First-principles data

trigonal lead bromide (P-3m1, trigonal)
functional: rev-vdW-DF2
unit cell volume (Z = 1): 106.0 Å³

Cu2GaBS4 (Pmn21)
functional: r2SCAN
volume of the unit cell (Z = 2): 259.5 Å³

tetragonal RhTi
functional: r²SCAN+rVV10
conventional cell volume: 29.33 Å³
number of atoms in the cell: 2

tetragonal GeSiTi (P4/mmm, tetragonal)
functional: LAK
volume of the conventional unit cell: 91.98 Å³
number of formula units Z: 2

trigonal titanium platinum oxide TiPt2O6 (P-31m, trigonal)
functional: r2SCAN
volume of the conventional unit cell: 95.41 Å³
number of atoms in the cell: 9

triclinic mercury indium tin sulfide HgIn32Sn8S31 (P1, triclinic)
functional: r2SCAN
conventional cell volume (Z = 1): 1974 Å³
volume per atom: 27.41 Å³

K6NI3 (Fm-3m)
functional: PET-MAD-S 1.6 (machine-learned potential)
unit-cell volume (Z = 4): 1732 Å³

hexagonal Ir-Ga-Pb compound Ir2GaPb (P-6m2, hexagonal)
functional: PET-OMAD-S (machine-learned potential)
unit cell volume (Z = 1): 74.07 Å³

cubic perovskite BaMoO3 (Pm-3m)
functional: PET-OMAD-S (machine-learned potential)
conventional cell volume: 64.79 Å³
number of atoms in the cell: 5
volume per atom: 12.96 Å³

Be2SnGeP4 (I-4)
functional: PBEsol
cell volume V: 294.0 Å³
number of formula units Z: 2

tetragonal sodium lithium zinc arsenide NaLiZn2As2 (I-42d, tetragonal)
functional: r2SCAN
unit cell volume: 451.0 Å³
number of formula units Z: 4

orthorhombic bismuth tantalate (Cmmm, orthorhombic)
functional: SevenNet-l3i5 (machine-learned potential)
unit-cell volume (12 atoms): 174.4 Å³